Task: estimate the r2SCAN meta-GGA result for CuLa2Pd4Si3 in P-4m2.
Answer: ρλ figure of merit along the worst transport axis 25.1 ×10⁻¹⁶ Ω m²